Calculated properties

With HSE06, we obtain for Ba4Nb3O12Sr in Im-3m, No. 229 a magnitude of the largest Nb magnetic moment within atomic spheres of 0.33 μB. With HSE06, we obtain for Bi4Ir6O19 in I23, No. 197 a magnitude of the largest Ir magnetic moment within atomic spheres of 0.66 μB and a magnitude of the largest O magnetic moment within atomic spheres of 0.12 μB. Calculations on AuF12Ta2 in P-1, No. 2 with HSE06 yield a magnitude of the largest Au magnetic moment within atomic spheres of 0.64 μB. Calculations on Br6NbRb2 in I4/mmm, No. 139 with HSE06 yield a magnitude of the largest Nb magnetic moment within atomic spheres of 0.69 μB. Calculations on Ag3BaF12Na4 in Im-3, No. 204 with HSE06 yield a magnitude of the largest Ag magnetic moment within atomic spheres of 0.60 μB. Calculations on CeCl6In2Rb in R3, No. 146 with HSE06 yield a magnitude of the largest Ce magnetic moment within atomic spheres of 0.98 μB. With HSE06, we obtain for CrO2P in P2/c, No. 13 a magnitude of the largest Cr magnetic moment within atomic spheres of 2.42 μB. With HSE06, we obtain for NbSe2 in P-6m2, No. 187 a magnitude of the largest Nb magnetic moment within atomic spheres of 0.62 μB.